DFT-r2SCAN run on Sr₂Ca₆Mg (C2/m) finished: principal EFG component Vzz at the Sr site = -2.08 ×10²¹ V/m², asymmetry parameter of the electric field gradient at Sr = 0.57, Sr quadrupolar coupling constant CQ (absolute value) = 15.3 MHz, highest ν_NQR(Sr) = 2.49 MHz, principal EFG component Vzz at the Mg site = -0.46 ×10²¹ V/m², asymmetry parameter of the electric field gradient at Mg = 0.74
DFT-r2SCAN run on VWN (P4/nmm) finished: electronic density of states at the Fermi level N(EF) = 0.41 per eV per atom